{"compound": "rhombohedral perovskite cesium germanium tribromide", "method": "MS2", "conventional cell volume (hexagonal axes, 15 atoms) [Å³]": 533.5}
{"compound": "C₈H₅Br₂NO₄", "space_group": "P2₁/c, #14", "method": "r²SCAN+rVV10", "cell volume [Å³]": 955.2, "number of atoms in the cell": 80}
{"compound": "Cd₂Zn₃Se₃Te₂", "space_group": "Cm, #8", "method": "r²SCAN", "cell volume V [Å³]": 546.6, "number of atoms in the cell": 20}
{"compound": "FeCuO₃", "space_group": "R3̄, #148", "method": "r²SCAN", "remark": "not the ground state", "cell volume (hexagonal axes) [Å³]": 278.6, "number of formula units Z": 6}
{"compound": "BiGaO3", "space_group": "P4mm", "method": "r²SCAN", "unit cell volume [Å³]": 64.10, "number of atoms in the cell": 5, "volume per atom [Å³]": 12.82}
{"compound": "Ti₃Pd₃Si₂Ge", "space_group": "P6̄, #174", "method": "r²SCAN", "cell volume (9 atoms) [Å³]": 135.2, "volume per atom [Å³]": 15.02}
{"compound": "VSb₂Se₇", "space_group": "C2/m, #12", "method": "r²SCAN+rVV10", "unit cell volume [Å³]": 480.4, "number of formula units Z": 2}
{"compound": "CCl3F3Si", "space_group": "C2/m", "method": "rVV10", "volume of the conventional unit cell (Z = 4) [Å³]": 645.1}
{"compound": "PtCoO2", "space_group": "R-3m", "method": "PET-OMat-S (machine-learned potential)", "cell volume V (hexagonal axes, 12 atoms) [Å³]": 125.9}
{"compound": "Y₂Pt₂BiSb", "space_group": "R3m, #160", "method": "PET-OMat-S (machine-learned potential)", "cell volume V (hexagonal axes) [Å³]": 447.0, "number of formula units Z": 3, "volume per atom [Å³]": 24.83}
{"compound": "Sr₃Zn₂Ga", "space_group": "P3̄m1, #164", "method": "MACE-MPA-0 (machine-learned potential)", "cell volume [Å³]": 362.7, "number of atoms in the cell": 12, "volume per atom [Å³]": 30.22}
{"compound": "Ga₂AsSb", "space_group": "P3m1, #156", "method": "LDA", "unit cell volume [Å³]": 99.98, "number of formula units Z": 1}
{"compound": "Ca₂TiPbO₆", "space_group": "P4/mmm, #123", "method": "MACE-MPA-0 (machine-learned potential)", "volume of the unit cell [Å³]": 135.6, "number of formula units Z": 1, "volume per atom [Å³]": 13.56}
{"compound": "ScY2GaN4", "space_group": "R-3m", "method": "GGA-PBEsol", "volume of the conventional unit cell (hexagonal axes) [Å³]": 294.0, "number of formula units Z": 3}
{"compound": "SrO", "space_group": "P63/mmc", "method": "LDA", "unit cell volume [Å³]": 64.36, "number of formula units Z": 2}
{"compound": "wurtzite-derived magnesium germanium nitride", "method": "GGA-PBE", "unit-cell volume (Z = 4) [Å³]": 193.5}
{"compound": "KCdSbBrCl5", "space_group": "P1", "method": "HSE", "cell volume (9 atoms) [Å³]": 293.8}
{"compound": "Pd₃Cu₂Ge", "space_group": "Cmmm, #65", "method": "SOGGA", "volume of the unit cell (Z = 2) [Å³]": 159.5}
{"compound": "BaAuSnBi", "space_group": "Cmcm, #63", "method": "r²SCAN+rVV10", "unit-cell volume [Å³]": 489.0, "number of atoms in the cell": 16}
{"compound": "In3NP2", "space_group": "P63mc", "method": "GGA-PBEsol", "volume of the unit cell [Å³]": 262.6, "number of formula units Z": 2}
{"compound": "Pb₃Se₂Te", "space_group": "C2/c, #15", "method": "MACE-MPA-0 (machine-learned potential)", "volume of the conventional unit cell (24 atoms) [Å³]": 768.1, "volume per atom [Å³]": 32.01}
{"compound": "Na₂La₂SSe₃", "space_group": "P3m1, #156", "method": "OFR2", "cell volume [Å³]": 219.3, "number of formula units Z": 1}
{"compound": "Hf4CN2", "space_group": "I4/mmm", "method": "rev-vdW-DF2", "unit cell volume [Å³]": 187.5, "number of formula units Z": 2}
{"compound": "InAl₂As₃", "space_group": "I4̄m2, #119", "method": "PET-OMat-S+D3(BJ) (machine-learned potential)", "volume of the unit cell (Z = 2) [Å³]": 294.3, "volume per atom [Å³]": 24.53}